Computed values

compound  method  remark  result
Fd-3m Si(100) on I-42d ZnSiAs2(100), fit 2  r2SCAN+rVV10 with HSE06 band edges  this method missed its lab check  hole barrier from Si into ZnSiAs2 -0.31 eV; electron barrier from ZnSiAs2 into Si -0.88 eV
P-4m2 Si3Ge(110) [diamond structure (100)] on R-3m KNdS2(10-14), fit 2  r2SCAN+rVV10 with HSE06 band edges  4f levels left out  hole barrier from Si3Ge into KNdS2 1.93 eV; electron barrier from KNdS2 into Si3Ge -0.312 eV
P2/c GdTaO4(001) on Cm ScAl3N4(010) [wurtzite (11-20)]  r2SCAN+rVV10 with HSE06 band edges  4f levels left out  hole barrier from GdTaO4 into ScAl3N4 -0.75 eV; electron barrier from ScAl3N4 into GdTaO4 -0.19 eV
trigonal Tm2O2S (0001)/rhombohedral InSe (0001) heterojunction  r2SCAN+rVV10 with HSE06 band edges  4f levels left out  hole barrier from Tm2O2S into InSe -0.45 eV; electron barrier from InSe into Tm2O2S 2.56 eV
bixbyite Lu2O3 (100)/trigonal GeO2 (10-11) heterojunction  r2SCAN+rVV10 with HSE06 band edges  -  hole barrier from Lu2O3 into GeO2 1.68 eV; electron barrier from GeO2 into Lu2O3 1.97 eV
P42/mnm TiO2(100) on P4/nmm NaMgAs(001)  r2SCAN+rVV10 with HSE06 band edges  -  hole barrier from TiO2 into NaMgAs -2.96 eV; electron barrier from NaMgAs into TiO2 -1.34 eV
orthorhombic CaSc2O4 (001)/cubic MgSe2 (110) heterojunction, lattice match 2  r2SCAN+rVV10 with HSE06 band edges  -  hole barrier from CaSc2O4 into MgSe2 -1.57 eV; electron barrier from MgSe2 into CaSc2O4 0.959 eV
tetragonal WO3 (001)/orthorhombic MoO3 (100) heterojunction  r2SCAN+rVV10 with HSE06 band edges  -  hole barrier from WO3 into MoO3 0.770 eV; electron barrier from MoO3 into WO3 -0.769 eV